First-principles data

compound; space group; functional; incompressibility [GPa]
MnAu2Sn6 intermetallic; Immm, orthorhombic; r²SCAN; 66
Co2MgAl; I4/mmm; GGA-PBEsol; 149
Ba6TeS4; Cmcm, orthorhombic; r2SCAN+rVV10; 37
Nb2Pt3; Immm; r2SCAN+rVV10; 261